We ran r²SCAN on Hf2Ti4Al3N3 (C2/c) and found that its electronic DOS at the Fermi energy is 0.43 per eV per atom.